Mg<sub>3</sub>HfZr<sub>12</sub> in P4/mmm | r2SCAN meta-GGA | per-atom electron population of the occupied Hf(5d) states 3.0 | Hf 5d-band center vs. E<sub>F</sub> (occupied states) -1.50 eV | per-atom electron population of the occupied Zr(4d) states 3.2 | Zr 4d-band center vs. E<sub>F</sub> (occupied states) -1.27 eV
Co<sub>3</sub>SnB(111) surface in Pm-3m, a half-occupied layer of B termination above Co<sub>3</sub>Sn | r2SCAN meta-GGA | specific surface energy 1.85 J/m²
Rb<sub>2</sub>HfClBr<sub>5</sub> in I4mm | DFT (PBEsol) (remark: doubtful) | reciprocal of the direction-averaged inverse hole effective mass 1.035 m₀
Ac<sub>2</sub>Fe<sub>2</sub>GeSi<sub>3</sub> in Amm2 | r2SCAN meta-GGA | mass per unit volume 7.25 g/cm³ | cohesion energy 4.74 eV/atom | Fermi-level density of states 0.273 per eV per atom
AlBPSb in Pm, -3% biaxial (001) strain at constant perpendicular cell length | r2SCAN meta-GGA | average nearest-neighbour interatomic distance 2.135 Å | shortest center-to-vertex distance in the B coordination polyhedron 1.938 Å | longest center-to-vertex distance in the B coordination polyhedron 2.271 Å
HfZrRh2Sb2 in R3m, at 600 K | r2SCAN meta-GGA | lattice thermal conductivity κ<sub>L</sub> 6.7 W/(m K) | isotope-pure lattice thermal conductivity (LTC) 6.8 W/(m K) | lattice thermal conductivity at a grain size of 100 nm 4.8 W/(m K) | phononic thermal diffusivity 3.4 mm²/s | heat capacity at constant volume (C<sub>v</sub>) 1.98 MJ/(m³ K) | heat-capacity-weighted phonon–phonon linewidth in per cent of frequency 0.84
KTlTcBr<sub>6</sub> in P-31c | r2SCAN+rVV10 | magnitude of the Tc spin magnetic moment with spin-orbit coupling 2.18 μB
BaSr<sub>2</sub>MgSi<sub>2</sub>O<sub>8</sub> in P-3m1, hole carriers | r2SCAN + SOC | absolute Seebeck coefficient S(T = 600 K) at doping level N = 1e+18 cm⁻³ 824 μV/K | absolute Seebeck coefficient S(T = 600 K) at doping level N = 1e+19 cm⁻³ 626 μV/K | absolute Seebeck coefficient S(T = 600 K) at doping level N = 1e+20 cm⁻³ 427 μV/K | absolute Seebeck coefficient S(T = 600 K) at doping level N = 1e+21 cm⁻³ 232 μV/K
InCo<sub>2</sub>AsP in Fmm2 | MACE-MPA-0 (machine-learned potential) (remark: doubtful: it relaxed to a cell whose proportions differ from the given one's by over 8%) | enthalpy of formation -0.16 eV/atom
Hf2SeS2 in Immm | r2SCAN meta-GGA | Bader partial charge averaged over Hf sites 1.95 e | Bader partial charge averaged over Se sites -1.21 e | Bader partial charge averaged over S sites -1.34 e
SrRuO<sub>3</sub> in R-3c | r2SCAN meta-GGA | imaginary dielectric function ε<sub>2</sub> (interband only) at 0.5 eV 10 | imaginary dielectric function ε<sub>2</sub> (interband only) at 0.75 eV 3.1 | imaginary dielectric function ε<sub>2</sub> (interband only) at 1 eV 1.5 | imaginary dielectric function ε<sub>2</sub> (interband only) at 1.25 eV 1.9 | imaginary dielectric function ε<sub>2</sub> (interband only) at 1.5 eV 4.0 | imaginary dielectric function ε<sub>2</sub> (interband only) at 2 eV 3.4
Na<sub>2</sub>InScSe<sub>4</sub> in I-4 | N12-SX (remark: doubtful: it relaxed to a cell whose proportions differ from the given one's by over 8%) | atomic volume 30.6 Å^3/atom